Q: What does r²SCAN+SOC give for Pd$_4$AuSn in No. 12?
A: The density of states within about 0.2 eV of the Fermi energy is 0.388 states/eV per atom.

Q: What does HSE06 give for Ti2VPd in Ama2?
A: The density of states within about 0.4 eV of the Fermi energy is 0.645 states/eV per atom.

Task: estimate the r2SCAN result for VBe12 in I4/mmm.
Answer: square root of the per-axis mean-square displacement (MSD) of V at 0 K 0.038 Å and square root of the per-axis mean-square displacement (MSD) of Be at 0 K 0.063 Å

Q: What does r2SCAN give for MgSc$_2$O$_4$ in No. 227?
A: The E$_{form}$ is -3.56 eV/atom.

Q: What does r2SCAN give for Ca$_2$LaGa$_6$ in No. 191?
A: The mean imaginary part of the interband dielectric function from 800 to 2500 nm is 25.

Task: estimate the r2SCAN result for a neutral Rb monovacancy in Rb$_2$CdO$_2$ in No. 60 (Rb-rich).
Answer: unrelaxed defect formation energy 3.26 eV and change in total magnetic moment 1 μ_B

Task: estimate the HSE06+D3 result for Ag2CdSnSeS3 in Cm.
Answer: magnetic moment per atom 0.00 μB per atom

Task: estimate the r²SCAN+rVV10 shifted to the HSE06 gap result for C11H10O2 in P21.
Answer: 589 nm refractive index for polarization 39° off the c-axis 1.88, refractive index for 589 nm light polarised parallel to the b-axis 1.88 and refractive index at 589 nm for light polarized at 32° to a 2.04

Q: What does HSE06 give for TiRuNiAl in No. 216 (remark: without LO-TO splitting)?
A: The highest optical phonon frequency at Γ is 327 cm-1.

Task: estimate the HSE06 + spin-orbit coupling result for the ZnTe$_{0.5}$Se$_{0.5}$/Cd$_{0.625}$Hg$_{0.375}$S interface, (110) orientation, at the in-plane lattice constant of InP.
Answer: E$_c$(Cd0.625Hg0.375S) - E$_c$(ZnTe0.5Se0.5) -1.265 eV, E$_v$(ZnTe0.5Se0.5) - E$_v$(Cd0.625Hg0.375S) 0.720 eV, calculated bandgap of ZnTe0.5Se0.5 1.914 eV and calculated bandgap of Cd0.625Hg0.375S 1.369 eV

Task: estimate the r2SCAN result for Sn$_5$Hg$_2$Se$_3$Te$_4$ in No. 44 (remark: doubtful: it includes the strain energy of another functional's geometry).
Answer: E$_{form}$ -0.24 eV/atom

Q: What does r²SCAN+rVV10 give for amorphous Hf75Si25 oxide (remark: a learned potential made the glass)?
A: The harmonic heat capacity at 500 K is 0.374 kJ/(kg K) and the harmonic heat capacity at 600 K is 0.390 kJ/(kg K).

Q: What does HSE06 give for CaIBr in P21/m?
A: The calculated direct band gap is 4.87 eV, the calculated band gap in the presence of spin-orbit coupling is 4.54 eV and the calculated min. direct gap (incl. SOC) is 4.58 eV.

Q: What does r²SCAN+U give for MgFeTiO$_4$ in No. 76?
A: The mean atoms-in-molecules (AIM) charge on Mg is 1.76 e, the mean atoms-in-molecules (AIM) charge on Fe is 1.48 e, the mean atoms-in-molecules (AIM) charge on Ti is 2.28 e and the mean atoms-in-molecules (AIM) charge on O is -1.38 e.

Q: What does r2SCAN give for C6H10FNO4 in P-1?
A: The r2SCAN band gap before spin-orbit correction is 5.02 eV.

Task: estimate the r²SCAN+U result for BiMn$_2$O$_2$(PO$_4$) in No. 62.
Answer: highest spin moment in any atom-centred sphere 4.17 μ_B, splitting between spin-up and spin-down bands averaged over the top 1 eV of filled states 0.002 eV, mean spin splitting ⟨ΔE$_s$⟩ of the empty bands (lowest 1 eV) 0.010 eV and total energy of the lowest non-AM ordering minus that of the lowest AM ordering 1.1 meV per magnetic atom

Task: estimate the r2SCAN result for Pr$_2$Sn$_2$O$_7$ pyrochlore (at 300 K).
Answer: 50% quantile of the κ$_L$-weighted phonon frequency distribution for a 100 nm grain size 73 cm-1 and 90% quantile of the κ$_L$-weighted phonon frequency distribution for a 100 nm grain size 232 cm-1

Q: What does r²SCAN shifted to the HSE06 gap give for HgCd$_4$F$_{10}$ in No. 166?
A: The refractive index for 589 nm light polarised normal to the c axis is 1.64 and the n (E ∥ c, λ = 589 nm) is 1.65.

Q: What does r2SCAN give for Ba$_3$Al$_4$ in No. 71?
A: The electronic DOS at the Fermi energy is 0.74 per eV per atom.

Q: What does r²SCAN+rVV10 give for Na$_4$La$_3$BiS$_8$ in No. 166?
A: The E$_{form}$ is -1.82 eV/atom.

Task: estimate the PBEsol result for Cu$_2$InGaS$_4$ in No. 82 (+0.75% uniaxial strain along [110]).
Answer: volume per atom 19.5 Å³ per atom

Task: estimate the r²SCAN+rVV10 result for the TaN(100)/single-layer WS$_2$ junction.
Answer: sheet-to-surface distance 2.711 Å, work function Φ of the contact 3.129 eV and sheet-induced vacuum level shift 1.080 eV

Task: estimate the r²SCAN with HSE06 band edges result for F replacing O in Ba$_3$(AsO$_4$)$_2$ in No. 166 (site 6c at 0 0 0.33, in the growth that favours it most).
Answer: E$_{form}$ (E$_F$ at midgap) 1.03 eV

Task: estimate the r²SCAN+rVV10 result for BaLuCuTe$_2$Se in No. 63.
Answer: E(VB) − E(VB−1) 0.05 eV

Task: estimate the HSE06, on optB86b-vdW's cells result for ScInTe$_3$ in No. 156.
Answer: change in the HSE06 energy gap upon 1% in-plane stretching 110 meV

Q: What does r²SCAN + spin-orbit coupling give for free holes in CuVO$_4$ in No. 74 (remark: The undoped crystal's own electrons and holes change the coefficient by 10 μV/K or more up to 10¹⁹ per cm³ at 600 K and up to 10²⁰ at 900 K, and the second set's often at heavier doping and lower temperature too. Those values hang on the gap, and on giving electrons and holes the same relaxation time. r2SCAN usually makes a gap too narrow. HSE06 gives these bands a gap of 1.88 eV)?
A: The thermopower S with 1e+18 carriers/cm³ at 900 K is 76 uV/K, the thermopower S with 1e+19 carriers/cm³ at 900 K is 94 uV/K, the thermopower S with 1e+20 carriers/cm³ at 900 K is 223 uV/K and the thermopower S with 1e+21 carriers/cm³ at 900 K is 194 uV/K.

Q: What does SOGGA11-X give for Cd$_2$Hg$_3$ZnS$_6$ in No. 8?
A: The calculated bandgap energy is 2.95 eV.

Task: estimate the the study of adsorption in HSE06 (starting from r²SCAN+rVV10's structures) result for the (001) surface of BaAg6Sn2 in P4/mmm.
Answer: H adsorption energy (HSE06) 0.33 eV

Task: estimate the r2SCAN result for Ti$_2$Pd$_2$AlSb in No. 122.
Answer: E(VB) − E(VB−1) 0.00 eV

Task: estimate the HSE06 result for SrLa$_2$Fe$_3$O$_9$ in No. 14.
Answer: magnitude of the largest Fe magnetic moment within atomic spheres 3.94 μ_B and magnitude of the largest O magnetic moment within atomic spheres 0.10 μ_B

Task: estimate the r²SCAN+rVV10 result for LaMg$_3$(110) on top of AgInTe$_2$(110) (remark: this method failed a lab check: work of separation).
Answer: ideal work of separation 1.44 J m⁻²

Q: What does rev-vdW-DF2 give for NF$_3$ in No. 217?
A: The volume per atom is 18.3 Å³ per atom.